First-principles data

formula & space group & theory & result \\
\hline
InB$_3$Sb$_4$ & P-43m, cubic & DFT (PBEsol) & unit cell volume (Z = 1) 172.8 Å³ \\
BaPt$_5$Ge$_2$ & Immm, orthorhombic & r2SCAN meta-GGA & unit cell volume (16 atoms) 294.1 Å³; volume per atom 18.38 Å³ \\
Zr$_3$N & P6$_3$22, hexagonal & TM & unit cell volume (8 atoms) 144.9 Å³; volume per atom 18.11 Å³ \\
CaBi2SnO8 & Cmmm & r2SCAN meta-GGA & unit cell volume 325.4 Å³; number of atoms in the cell 24 \\
HgCrO$_2$F$_4$ & C2, monoclinic & r2SCAN+rVV10 & unit cell volume (Z = 2) 206.2 Å³ \\
Ca$_7$SnSi$_8$Te$_8$O$_{48}$ & P312, trigonal & r2SCANh & unit cell volume 853.9 Å³; number of formula units Z 1; volume per atom 11.86 Å³ \\
SrAgH$_3$ & Pm-3m, cubic & r2SCAN meta-GGA & unit cell volume (5 atoms) 62.50 Å³; volume per atom 12.50 Å³ \\
diantimony trisulfide & Pnma, orthorhombic & SevenNet-0+D3(BJ) (machine-learned potential) & unit cell volume 454.9 Å³; number of atoms in the cell 20 \\
Cd$_2$BeSeTe$_2$ & P3m1, trigonal & PET-OMAD-S (machine-learned potential) & unit cell volume (Z = 1) 167.7 Å³; volume per atom 27.95 Å³ \\
RuCoAl2 & Fm-3m & MACE-MPA-0 (machine-learned potential) & unit cell volume (Z = 4) 201.8 Å³ \\
LaAg4In & F-43m & HSE06 hybrid DFT & unit cell volume (24 atoms) 513.8 Å³ \\
CaCu4Sb2 & R-3m & SOGGA & unit cell volume (hexagonal axes) 370.2 Å³; number of atoms in the cell 21 \\